DFT results

We ran r²SCAN+rVV10 on orthorhombic CdHg2Se2S (Cmc2_1) and found that its compression modulus is 56 GPa.
When p-type conduction in triclinic Be8Na6O11 (P-1) is calculated with HSE06 + SOC, the Seebeck coefficient α for a doping density of 1e+18/cm³ at 900 K is 826 μV/K, the Seebeck coefficient α for a doping density of 1e+19/cm³ at 900 K is 627 μV/K, the Seebeck coefficient α for a doping density of 1e+20/cm³ at 900 K is 429 μV/K and the Seebeck coefficient α for a doping density of 1e+21/cm³ at 900 K is 230 μV/K.
We ran r²SCAN+rVV10 on tetragonal BiGa (P4/nmm) and found that its real part of the dielectric constant at a wavelength of 633 nm is 14 and its imaginary part of the dielectric function at 633 nm is 23.
We ran r²SCAN+U on MgCrVO4 (Imma) and found that its net magnetic moment μ is 0.14 μB per atom.
We ran DFT (r2SCAN) on AcOCl (P4/nmm) (at 300 K) and found that its frequency below which phonons contribute 50% of κL in 100 nm grains is 80 1/cm and its frequency below which phonons contribute 90% of κL in 100 nm grains is 341 1/cm.
When antiperovskite InSc3C (Pm-3m) is calculated with RPA on RPBE's orbitals, for r²SCAN+rVV10's lowest face, the E_surf (RPA) is 1.72 J m-2.
We ran AM05+SOC on tetragonal W3Mo (P4/mmm) and found that its electronic DOS in a window of about ±0.2 eV centered on the Fermi energy is 0.458 states/eV per atom and its average vF is 5.429 10⁵ m/s.
We ran r²SCAN+U on monoclinic Mn4La3CaO10 (Pc) and found that its electron effective mass mn* (density of states) is 6.2 m0, its effective DOS Nc (T = 300 K) is 3.9e+20 cm^-3, its energy offset of the next same-spin conduction band is 1.42 eV, its hole effective mass mh* is 0.93 m0, its valence band DOS mass is 2.2 m0 and its effective density of states in the valence band at 300 K is 8.4e+19 cm^-3.